First-principles data

## NaCdSb (Pnma)
HSE06+D3 results
conventional cell volume: 300.1 Å³
number of formula units Z: 4

## MoW3Se8 (P-6m2)
r2SCAN+rVV10 results
conventional cell volume (12 atoms): 270.7 Å³